| crystal | space group | theory | result |
|---|---|---|---|
| Al4NAs3 | Pmm2 | GFN1-xTB (tight binding) | conventional cell volume 149.1 Å³; number of formula units Z 1 |
| Lu4CTe3 | Cmmm | DFT-r2SCAN | conventional cell volume 392.8 Å³; number of formula units Z 2 |
| NbRu3 | I4/mmm | optB88-vdW | conventional cell volume (8 atoms) 119.8 Å³; volume per atom 14.97 Å³ |
| Tl3SbF6 | R3 | DFT-r2SCAN | conventional cell volume (hexagonal axes, Z = 3) 597.0 Å³ |
| KBaHg6 | P-6m2 | DFT-r2SCAN | conventional cell volume 240.3 Å³; number of atoms in the cell 8; volume per atom 30.04 Å³ |
| SnGe3O4 | Pm | rev-vdW-DF2 | conventional cell volume (8 atoms) 133.9 Å³; volume per atom 16.73 Å³ |
| CoPtNi2Si5 | Imm2 | DFT-PBEsol | conventional cell volume (Z = 2) 238.2 Å³ |
| LaY2Li3 | P4/mmm | DFT-r2SCAN | conventional cell volume 164.6 Å³; number of formula units Z 1 |
| Al8P2Bi3Sb3 | P3m1 | DFT-r2SCAN | conventional cell volume 447.8 Å³; number of formula units Z 1 |
| B2 SrS | - | DFT-HSE06 | conventional cell volume 48.42 Å³; number of atoms in the cell 2 |
| PdSe2 | Pbca | DFT-r2SCAN | conventional cell volume (Z = 4) 242.5 Å³ |
| Y2Pt5P2 | P4/mmm | DFT-PBEsol | conventional cell volume 149.2 Å³; number of atoms in the cell 9; volume per atom 16.58 Å³ |